Calculated properties

formula  symmetry  theory  position of the reflectivity dip [nm]  minimum reflectance of the dip [%]
SrCo2Ga9  No. 191  r2SCAN  420  57
Y4Cu3Zn  No. 47  r2SCAN  410  33